Simulation summary

r²SCAN gives Zr3SnB in #63 a field gradient Vzz (Sn) of 16.2 ×10²¹ V/m², a field gradient's asymmetry (Sn) of 0.62, a field gradient Vzz (B) of 0.25 ×10²¹ V/m², a field gradient's asymmetry (B) of 0.11, a quadrupole coupling size (B) of 0.249 MHz and a highest NQR line (B) of 0.125 MHz. r2SCAN+rVV10 predicts that Fr2PtP2 in #63 has a field gradient Vzz (P) of 4.31 ×10²¹ V/m² and a field gradient's asymmetry (P) of 0.55. r²SCAN predicts that Ni6AlGe in #123 has a field gradient Vzz (Al) of -0.03 ×10²¹ V/m², a field gradient Vzz (Ge) of -0.43 ×10²¹ V/m², a field gradient's asymmetry (Ge) of 0.00, a quadrupole coupling size (Ge) of 2.03 MHz and a highest NQR line (Ge) of 0.338 MHz. r²SCAN predicts that SrMgAgAl2 in #44 has a field gradient Vzz (Sr) of 3.14 ×10²¹ V/m², a field gradient's asymmetry (Sr) of 0.19, a quadrupole coupling size (Sr) of 23.2 MHz, a highest NQR line (Sr) of 3.85 MHz, a field gradient Vzz (Mg) of 0.30 ×10²¹ V/m² and a field gradient's asymmetry (Mg) of 0.11. r²SCAN predicts that Y3Co in #62 has a field gradient Vzz (Co) of -4.43 ×10²¹ V/m², a field gradient's asymmetry (Co) of 0.66, a quadrupole coupling size (Co) of 44.9 MHz and a highest NQR line (Co) of 9.18 MHz. r²SCAN gives Sr2AgIn3 in #8 a field gradient Vzz (Ag) of 6.05 ×10²¹ V/m² and a field gradient's asymmetry (Ag) of 0.17. r²SCAN gives La2RuAgIn in #11 a field gradient Vzz (Ru) of -16.1 ×10²¹ V/m², a field gradient's asymmetry (Ru) of 0.15, a quadrupole coupling size (Ru) of 179 MHz, a highest NQR line (Ru) of 53.5 MHz, a field gradient Vzz (Ag) of 7.90 ×10²¹ V/m² and a field gradient's asymmetry (Ag) of 0.82. r²SCAN gives La5CdSi2 in #140 a field gradient Vzz (Cd) of -0.63 ×10²¹ V/m², a field gradient's asymmetry (Cd) of 0.00, a field gradient Vzz (Si) of 2.57 ×10²¹ V/m² and a field gradient's asymmetry (Si) of 0.19. r²SCAN gives ZnInSn in P-1 a field gradient Vzz (Zn) of 1.66 ×10²¹ V/m², a field gradient's asymmetry (Zn) of 0.76, a quadrupole coupling size (Zn) of 4.89 MHz, a highest NQR line (Zn) of 1.35 MHz, a field gradient Vzz (In) of -5.60 ×10²¹ V/m² and a field gradient's asymmetry (In) of 0.26. r2SCAN+U predicts that NaUI6 in #5 has a field gradient Vzz (Na) of -0.35 ×10²¹ V/m², a field gradient's asymmetry (Na) of 0.04, a quadrupole coupling size (Na) of 0.891 MHz and a highest NQR line (Na) of 0.446 MHz. r²SCAN gives Ti5FeIr4 in #123 a field gradient Vzz (Fe) of 3.34 ×10²¹ V/m² and a field gradient's asymmetry (Fe) of 0.00. r²SCAN predicts that BiAl(PO4)2 in #12 has a field gradient Vzz (Bi) of -22.1 ×10²¹ V/m², a field gradient's asymmetry (Bi) of 0.85, a quadrupole coupling size (Bi) of 226 MHz, a highest NQR line (Bi) of 35.4 MHz, a field gradient Vzz (Al) of -2.91 ×10²¹ V/m² and a field gradient's asymmetry (Al) of 0.02. r²SCAN predicts that danburite (CaSi2B2O8) has a field gradient Vzz (B) of -0.39 ×10²¹ V/m², a field gradient's asymmetry (B) of 0.34, a quadrupole coupling size (B) of 0.385 MHz and a highest NQR line (B) of 0.196 MHz. r²SCAN predicts that LiIO2F2 in #63 has a field gradient Vzz (Li) of -0.21 ×10²¹ V/m², a field gradient's asymmetry (Li) of 0.34, a quadrupole coupling size (Li) of 0.204 MHz, a highest NQR line (Li) of 0.104 MHz, a field gradient Vzz (I) of -71.0 ×10²¹ V/m² and a field gradient's asymmetry (I) of 0.74. r²SCAN gives C15 NdIr2 a field gradient Vzz (Nd) of 0.00 ×10²¹ V/m². r²SCAN predicts that NbFe4P2 in #136 has a field gradient Vzz (P) of 1.76 ×10²¹ V/m² and a field gradient's asymmetry (P) of 0.19. r²SCAN predicts that Co2PdPt8 in #12 has a field gradient Vzz (Co) of -4.00 ×10²¹ V/m², a field gradient's asymmetry (Co) of 0.06, a quadrupole coupling size (Co) of 40.7 MHz, a highest NQR line (Co) of 8.71 MHz and a field gradient Vzz (Pd) of 1.30 ×10²¹ V/m². r²SCAN gives ZnGa2Al in #123 a field gradient Vzz (Zn) of -0.27 ×10²¹ V/m², a field gradient's asymmetry (Zn) of 0.00, a quadrupole coupling size (Zn) of 0.809 MHz, a highest NQR line (Zn) of 0.243 MHz, a field gradient Vzz (Ga) of -1.53 ×10²¹ V/m² and a field gradient's asymmetry (Ga) of 0.00. r²SCAN gives BaCu6Te6Se in P2 a field gradient Vzz (Ba) of 1.45 ×10²¹ V/m², a field gradient's asymmetry (Ba) of 0.63, a quadrupole coupling size (Ba) of 8.30 MHz, a highest NQR line (Ba) of 4.42 MHz, a field gradient Vzz (Se) of -10.1 ×10²¹ V/m² and a field gradient's asymmetry (Se) of 0.69. r²SCAN predicts that YbCr4Al8 in I4/mmm has a field gradient Vzz (Cr) of -3.52 ×10²¹ V/m², a field gradient's asymmetry (Cr) of 0.36, a quadrupole coupling size (Cr) of 12.8 MHz and a highest NQR line (Cr) of 6.52 MHz. r2SCAN+U predicts that SrCa7Mn6Ti2O24 in #38 has a field gradient Vzz (Sr) of -4.45 ×10²¹ V/m², a field gradient's asymmetry (Sr) of 0.42, a quadrupole coupling size (Sr) of 32.8 MHz, a highest NQR line (Sr) of 5.39 MHz, a field gradient Vzz (Ti) of -3.22 ×10²¹ V/m² and a field gradient's asymmetry (Ti) of 0.10. r²SCAN gives YRh2GeSi in I4mm a field gradient Vzz (Y) of -3.22 ×10²¹ V/m², a field gradient's asymmetry (Y) of 0.00, a field gradient Vzz (Rh) of -1.69 ×10²¹ V/m², a field gradient's asymmetry (Rh) of 0.52, a field gradient Vzz (Ge) of 1.61 ×10²¹ V/m² and a field gradient's asymmetry (Ge) of 0.00. r²SCAN gives SrRhGa4Ge2 in #123 a field gradient Vzz (Ga) of 7.84 ×10²¹ V/m², a field gradient's asymmetry (Ga) of 0.65, a quadrupole coupling size (Ga) of 32.4 MHz, a highest NQR line (Ga) of 17.3 MHz, a field gradient Vzz (Ge) of 4.64 ×10²¹ V/m² and a field gradient's asymmetry (Ge) of 0.00. r²SCAN predicts that Nb2RhPd in #123 has a field gradient Vzz (Pd) of -1.49 ×10²¹ V/m², a field gradient's asymmetry (Pd) of 0.00, a quadrupole coupling size (Pd) of 23.7 MHz and a highest NQR line (Pd) of 7.11 MHz.